DFT results

With DFT (PBEsol), we obtain for Ga2AlCu3S6 (C2/m) a volume of the conventional unit cell of 449.3 Å³ and a number of atoms in the cell of 24.
Calculations on A15 IrTi3 with r²SCAN+D3 yield a volume of the unit cell (8 atoms) of 123.0 Å³.
With OFR2, we obtain for Zn4YMg3 (P4/mmm) a volume of the conventional unit cell (8 atoms) of 145.6 Å³ and a volume per atom of 18.20 Å³.
Calculations on Sc2InN (C2/m) with HSE06 hybrid DFT yield a cell volume V (Z = 2) of 136.4 Å³.
With SevenNet-l3i5 (machine-learned potential), we obtain for Sn2ZrCu2Ca (R3m) a volume of the conventional unit cell (hexagonal axes) of 389.3 Å³ and a number of atoms in the cell of 18.
Calculations on low-temperature argyrodite SnAg8Se6 with HSE06+D3 (remark: it relaxed far from the starting structure) yield a volume of the unit cell (30 atoms) of 656.7 Å³.
With r²SCAN+rVV10, we obtain for elpasolite LuLiCs2Cl6 a volume of the unit cell (40 atoms) of 1094 Å³.
With DFT (PBEsol), we obtain for TlCo3Mn2 (Cmmm) a unit cell volume (12 atoms) of 150.7 Å³ and a volume per atom of 12.56 Å³.
Calculations on Nb2TiN3 (P4/mmm) with PET-OMat-S (machine-learned potential) yield a unit cell volume of 127.6 Å³ and a number of atoms in the cell of 12.
With PET-OMat-S (machine-learned potential), we obtain for CuPtPS2 (Cmc2_1) a cell volume (Z = 4) of 337.7 Å³.
Calculations on TaZrCN (P4/mmm) with r2SCAN meta-GGA yield a volume of the conventional unit cell (Z = 1) of 46.48 Å³.
With r2SCAN meta-GGA, we obtain for PuNpK2N4 (P2/m) a volume of the unit cell of 135.9 Å³ and a number of atoms in the cell of 8.
Calculations on Ir8Fe (I4/mmm) with DFT (PBEsol) yield a cell volume V of 247.1 Å³, a number of formula units Z of 2 and a volume per atom of 13.73 Å³.
Calculations on In2AuSb2 (P-3m1) with DFT (PBE) yield a unit cell volume of 257.7 Å³ and a number of atoms in the cell of 10.
With rev-vdW-DF2, we obtain for GeS2 (P63/mmc) a volume of the unit cell (Z = 2) of 111.3 Å³ and a volume per atom of 18.55 Å³.
Calculations on CuRu2Nb3 (P4/mmm) with PET-MAD-S 1.6 (machine-learned potential) yield a cell volume of 93.01 Å³ and a number of atoms in the cell of 6.
With r2SCAN meta-GGA, we obtain for Bi3Pd (C2/c) a unit-cell volume (Z = 8) of 885.1 Å³.
With SevenNet-0 (machine-learned potential), we obtain for monoclinic In2Ge2O7 a unit-cell volume of 296.4 Å³ and a number of atoms in the cell of 22.
Calculations on AuNb2C (R-3m) with r²SCAN+D3(BJ)-ATM+SOC yield a volume of the unit cell (hexagonal axes, Z = 3) of 178.2 Å³.
With DFT (PBEsol), we obtain for PbBiBa2S6 (C2/m) a unit-cell volume (20 atoms) of 560.2 Å³ and a volume per atom of 28.01 Å³.
Calculations on Au2MgSrSi2 (P-3m1) with r2SCAN meta-GGA yield a unit cell volume (Z = 1) of 121.7 Å³.
Calculations on GaN (P6_3/mmc) with PET-OMat-S (machine-learned potential) yield a unit cell volume of 46.48 Å³ and a number of formula units Z of 2.
With r²SCANh, we obtain for InAg23BAs7S32 (P1) a conventional cell volume of 1425 Å³ and a number of atoms in the cell of 64.
With DFT (PBEsol), we obtain for NpSi (P2_1/m) (remark: doubtful: this method may have relaxed the cell to another structure than the given one) a volume of the conventional unit cell of 148.4 Å³, a number of formula units Z of 4 and a volume per atom of 18.55 Å³.
Calculations on LuY2Cu (P4/mmm) with vdW-DF2 yield a conventional cell volume (Z = 1) of 108.1 Å³.
Calculations on ordered HgS0.25Te0.75 (P3m1) with r²SCAN+D3(BJ) yield a cell volume V (8 atoms) of 259.9 Å³ and a volume per atom of 32.49 Å³.
With r2SCAN meta-GGA, we obtain for ZnLiN (F-43m) a cell volume of 115.1 Å³ and a number of formula units Z of 4.
Calculations on ordered In0.5Al0.5P (P-4m2) with r2SCAN meta-GGA yield a unit cell volume of 91.64 Å³ and a number of atoms in the cell of 4.
Calculations on cubic HgF2 with DFT-LDA yield a cell volume (12 atoms) of 162.8 Å³.
With r2SCAN meta-GGA, we obtain for ZrTi2CuN (P4/mmm) a unit cell volume of 73.20 Å³ and a number of formula units Z of 1.
With r2SCAN meta-GGA, we obtain for MgO (P4_2/mnm) a conventional cell volume of 98.72 Å³ and a number of atoms in the cell of 8.
With rev-vdW-DF2, we obtain for Ga2SrS4 (I422) a cell volume (Z = 2) of 330.6 Å³ and a volume per atom of 23.62 Å³.